Calculated properties

Crystal	Symmetry	Case	Functional	Remark	Result
SnCaNa₂S₄	I4̄, #82	-	HSE06 hybrid DFT	-	calculated direct gap E_g^dir 3.67 eV; calculated electronic band gap E_g with SOC included 3.61 eV
Pt₂SnS₃Se₃	P3m1, #156	-	rVV10	-	B_0 47 GPa
GaFe₁₂Si₃	R3̄m, #166	-	r2SCAN meta-GGA	-	average energy of a set of vacancies 0.62 eV
SrBi2HfO6	R3	-	r2SCAN meta-GGA	-	density of states effective mass for electrons 2.7 m₀; effective DOS N_c (T = 300 K) 1.1e+20 cm⁻³; energy separation between the two lowest conduction bands 0.46 eV; hole effective mass 6.2 m₀; hole DOS mass m_dh 14 m₀; effective valence band density of states (300 K) 1.4e+21 cm⁻³
Co₄Mn₂NbTa	P4/mmm, #123	-	r2SCAN meta-GGA	-	magnetic moment per atom 1.50 μB/atom
Cu₂LaCaSi₂	P3̄m1, #164	-	r2SCAN meta-GGA	-	shear modulus 45.4 GPa; Young's modulus E 113 GPa; ν 0.25; mass density 4.84 g/cm³; modulus of hydrostatic compression 72.4 GPa; universal elastic anisotropy (A_U) 0.26
Ni5Pd3	P4/mmm	-	r2SCAN meta-GGA	-	unscreened free-electron (Drude) plasma energy 6.10 eV; minimum unscreened plasma energy over polarizations 5.34 eV; lowest volume plasmon energy E_p 8.29 eV; localized surface plasmon resonance quality factor −ε_1/ε_2 at 633 nm 0.82; percentage of solar radiation absorbed by an opaque slab 25 %; daylight transmittance of a 10 nm film 22 %
Al₂Ag₂La	I4/mmm, #139	uniaxial ε_[110] = +3%, ε_⊥ = 0	MACE-MPA-0 (machine-learned potential)	without LO-TO splitting	top zone-centre optical mode 282 cm-1